Calculated properties

Formula	Symmetry	Case	Functional	Remark	Result	lab value
ZrB2(11-20) [P6/mmm] on ZrO2(001) [P42/nmc]	-	-	r²SCAN+rVV10	-	shortest nearest-neighbour distance across the interface 2.01 Å; interface dipole Δ -0.831 eV	-
KMoO3F	P21/m, no. 11	-	r²SCAN shifted to the HSE06 gap	-	E_onset (direct absorption, α = 1/μm) 4.78 eV; calculated absorption onset energy minus bandgap 0.01 eV; E_onset (direct absorption, α = 10/μm) 4.86 eV; 589 nm absorption coefficient due to k-conserving transitions 0.00 per μm; ideal PCE at 0.5 μm absorber thickness (direct transitions only) 0.0 %	-
FrAlO2	Fd-3m, no. 227	-	AM05	-	volume 17.2 Å³/atom	-
MgNi3In2	Cmmm, no. 65	-	r2SCAN	-	single-crystal elastic constant C44 85.9 GPa; single-crystal elastic constant C55 80.5 GPa; single-crystal elastic constant C66 23.4 GPa	-
W2CoRh5	Amm2, no. 38	-	r2SCAN	-	average Bader volume of W 13.2 Å³; average Bader volume of Co 10.8 Å³; average Bader volume of Rh 14.5 Å³	-
V6Cr5Al	Immm	-	r2SCAN	-	shear modulus of elasticity 59.3 GPa; elastic modulus 154 GPa; Poisson's ratio 0.30; mass per unit volume 6.35 g/cm^3; hydrostatic bulk modulus 126 GPa; universal anisotropy 0.35	-
Sr2AsBr(10-17) surface	R-3m, no. 166	-	r²SCAN+rVV10	-	surface energy per unit area 0.52 J/m2	-
C11H10AgN3O3	P2/c, no. 13	-	r²SCAN+rVV10	-	single-crystal elastic constant C11 31.7 GPa; single-crystal elastic constant C12 17.0 GPa; single-crystal elastic constant C13 12.9 GPa; single-crystal elastic constant C22 24.0 GPa; single-crystal elastic constant C23 11.2 GPa; single-crystal elastic constant C33 30.5 GPa	-
BN	P-6m2	at 300 K	r²SCAN+rVV10	-	κ_L 210 W m-1 K-1; isotope-pure lattice thermal conductivity (LTC) 270 W m-1 K-1; lattice thermal conductivity at a grain size of 100 nm 110 W m-1 K-1; phonon thermal diffusivity D_ph 120 mm²/s; heat capacity at constant volume (C_v) 1.85 MJ/(m³ K); C_v-weighted anharmonic phonon linewidth as % of frequency 0.43	BN (cubic, F-43m): thermal conductivity = 760 W/(m K) (300 K)
La3IrIn	Cm, no. 8	-	r2SCAN	-	formation enthalpy -0.63 eV atom⁻¹	-
K2Dy4Cu4S9	C2/m, no. 12	-	r2SCAN	-	average electron effective mass 0.68 m0	-
KSbF6	Ia-3, no. 206	-	r2SCAN	-	size of the Sb NMR quadrupolar coupling C_Q 11.4 MHz; highest ν_NQR(Sb) 3.43 MHz; zz component of the F electric-field-gradient tensor in its principal axis system 15.4 ×10²¹ V/m²; EFG asymmetry (F) 0.04	-
Ti6PdSb2	P-62m, no. 189	-	r2SCAN	-	hyperbolic window width 0.00 eV; avg. Im ε_inter for λ from 800 to 2500 nm 39	-
dhcp Co	-	no spin	WC	-	calculated electronic band gap 0.00 eV	Co (phase not stated): band gap = 0 eV (a metal, no gap)
La2TiPdAs2O2	P-4m2, no. 115	-	r²SCAN with spin–orbit coupling	-	r2SCAN band gap with spin-orbit coupling 0.26 eV	-
NaNCO	R3m, no. 160	at 4 GPa	LDA	-	lowest optical-branch frequency at the BZ center (negative for an imaginary mode) 166.7 cm-1	-
In3NpF7	Cm, no. 8	-	r2SCAN	-	abs(m_spin) on Np (SOC) 2.42 μ_B; spin contribution to the total magnetic moment with SOC 2.87 μB per formula unit	-
NbVF6	P-1	-	r²SCAN+U	-	single-crystal elastic constant C44 36.1 GPa; single-crystal elastic constant C55 29.3 GPa; single-crystal elastic constant C66 27.2 GPa; single-crystal elastic constant C14 -17.8 GPa; single-crystal elastic constant C15 3.7 GPa; single-crystal elastic constant C16 1.1 GPa	-
C16H13BrO	P-1	-	r²SCAN+rVV10	-	average electron effective mass 9.60 m0	-
rock-salt InSe	Fm-3m	+1.5% biaxial strain in the (001) plane	HSE06	-	lowest optical-branch frequency at the BZ center (negative for an imaginary mode) 64.47 cm-1	-
MgSe2(110) [Pa-3] grown on HfO2(110) [Fm-3m]	-	-	r²SCAN+rVV10 with HSE06 band edges	-	valence-band offset (MgSe2 minus HfO2) 2.09 eV; conduction-band offset (MgSe2 minus HfO2) -0.680 eV	-
MgO(100) [Fm-3m] on graphene	-	-	r²SCAN+rVV10	this method missed its lab check	out-of-plane high-frequency dielectric constant of the film 3.02	-
VNi6Rh	Amm2, no. 38	-	r²SCAN with spin–orbit coupling	-	local orbital moment on V for spin quantisation along the a axis -0.010 μ_B; orbital magnetic moment of vanadium with spins along the b axis -0.006 μ_B	-
Hf3Ni4Sb4	I-42m, no. 121	-	r2SCAN	-	m_e* (DOS) 2.0 m0; electron effective density of states (Nc) at room temperature 6.9e+19 per cm³; energy distance from the lowest conduction band to the next 0.00 eV; hole effective mass m_p* 0.75 m0; hole density-of-states effective mass 3.4 m0; effective density of states in the valence band at room temperature 1.6e+20 per cm³	-
Na2PdS2	Cmc21, no. 36	at 300 K	r2SCAN	-	phonon thermal conductivity along the a axis 5.4 W m-1 K-1; b-direction phonon thermal conductivity k_ph 1.2 W m-1 K-1; κ_lat (c axis) 1.1 W m-1 K-1	-
Li4WO5	P-1, no. 2	interstitial hydrogen atom (H_i), in the growth that favours it most	r²SCAN with HSE06 band edges	further charges may be stable	defect formation energy with E_F halfway between the VBM and CBM 0.32 eV	-
CoGa2Se3	R-3m, no. 166	-	r²SCAN+rVV10	-	volume 23.0 Å³/atom	-
LaNiPdSnSb	P4/nmm, no. 129	-	r2SCAN	-	Fermi-level density of states 0.40 per eV per atom	-
Cs5NaH4F2	Cmmm	-	SevenNet-l3i5 (machine-learned potential)	doubtful: the cell and its end members may not have kept one structure	enthalpy of mixing ΔH_mix from the I4/mmm end members Cs3H2F and Na3H2F 70.06 meV per atom	-
TiTaMg2	P4/mmm, no. 123	on the lattice of TiTaIn2	HSE06	-	magnetization M 0.38 μ_B/atom	-
HfZnGa	Imma	-	r2SCAN	-	Hf 5d electron count per atom (filled states) 3.3; mean energy of the filled hafnium 5d states measured from the Fermi level -1.84 eV; Zn 3d electron count per atom (filled states) 9.9; mean energy of the filled zinc 3d states measured from the Fermi level -7.63 eV; Ga 4s electron count per atom (filled states) 1.1; mean energy of the filled gallium 4s states measured from the Fermi level -7.30 eV	-
Tl3Cu3Ta2S8	C2, no. 5	tungsten-for-tantalum substitution (W_Ta), in the growth that favours it most	r²SCAN+rVV10 with HSE06 band edges	-	defect formation energy with E_F halfway between the VBM and CBM 0.56 eV	-